Formula	Space group	System	Method	Remark	Result
ScSe2S	Cmcm, No. 63	-	DFT-HSE06	-	calculated band gap 0.00 eV
Zr3RhGa5	P-62m	-	PET-OMat-S (machine-learned potential)	without LO-TO splitting	highest zone-center phonon 231 cm⁻¹
In2SeS	P2/m	-	PET-OMAD-S (machine-learned potential)	-	volume 24.3 Å³ per atom
SrSbAs	Cmcm, No. 63	constrained to the SrBiAs lattice	optB86b-vdW	-	calculated band gap 0.00 eV